First-principles data

NaLiIn2O4 [I-4, #82] by MACE-MPA-0 (machine-learned potential) => conventional cell volume 239.6 Å³, number of formula units Z 2
Li6BiSbO8 [P2, #3] by DFT-PBEsol => unit cell volume (16 atoms) 157.7 Å³
HfTaNbWSi2 [Amm2, #38] by DFT-PBEsol => volume of the unit cell 382.9 Å³, number of atoms in the cell 24
CsAl2SbTe2 [P-4m2, #115] by HSE06+D3 => cell volume 194.5 Å³, number of formula units Z 1, volume per atom 32.42 Å³
L21 Fe2VGe by DFT (r2SCAN) => cell volume (16 atoms) 190.1 Å³
cubic double perovskite Ba2BiTaO6 by MACE-MPA-0 (machine-learned potential) => volume of the unit cell 659.4 Å³, number of atoms in the cell 40, volume per atom 16.49 Å³
CsGeBiI6 [P312] by HISS => unit cell volume 460.6 Å³, number of formula units Z 1, volume per atom 51.18 Å³
LuPaPt2 [P2_1/m, #11] by DFT (r2SCAN) => cell volume V (Z = 2) 172.0 Å³, volume per atom 21.50 Å³